DFT results

Sr$_3$Sc$_4$O$_9$ [R3, no. 146]; r²SCAN0; net moment per formula unit: 0.00 μB
AgTlVF$_6$ [F$\bar{4}$3m, no. 216]; LDA+U (remark: another spin order may be lower); net moment per formula unit: 1.00 μB
Be4WO7 [F-43m]; DFT-r2SCAN; net moment per formula unit: 0.00 μB
SiOTe [R$\bar{3}$, no. 148]; DFT-PBE; net moment per formula unit: 0.00 μB
Ni$_7$Ru [Im$\bar{3}$m, no. 229]; DFT (LDA); net moment per formula unit: 0.00 μB
CoV$_2$O$_6$ [C2/m, no. 12]; PBEsol+U+SOC (remark: other calculations of this phase find no net moment); net moment per formula unit: 3.00 μB
In$_5$Nb$_{12}$O$_{32}$ [P2/m, no. 10]; DFT-r2SCAN; net moment per formula unit: 0.00 μB
Sr$_2$YFe$_3$O$_8$ [P4/mmm, no. 123]; DFT-r2SCAN; net moment per formula unit: 0.00 μB
Li$_2$MgSc$_4$Ge$_2$Si$_6$O$_{24}$ [P$\bar{1}$, no. 2]; PBE0; net moment per formula unit: 0.00 μB
SrPd$_3$B [Pm$\bar{3}$m, no. 221]; DFT-PBE; net moment per formula unit: 0.00 μB
Mg$_3$SnP$_2$Te$_2$ [P$\bar{4}$m2, no. 115]; DFT-r2SCAN; net moment per formula unit: 0.00 μB
CoSi$_4$ [R$\bar{3}$m, no. 166]; DFT-r2SCAN; net moment per formula unit: 0.00 μB